At the PBEsol level, vacancy-ordered double perovskite Rb2ZrCl6 [Fm-3m] shows a conventional cell volume (36 atoms) of 1031 Å³.
At the LDA level, trigonal S5 Se3 Sn4 [P3m1, #156] shows a conventional cell volume of 274.5 Å³ and a number of formula units Z of 1.
At the r²SCAN level, NaCuSe2 [Pnnm] shows a conventional cell volume of 180.9 Å³, a number of atoms in the cell of 8 and a volume per atom of 22.61 Å³.
At the OFR2 level, cubic cobaltic oxide [Ia-3, #206] shows a conventional cell volume of 689.5 Å³ and a number of formula units Z of 16.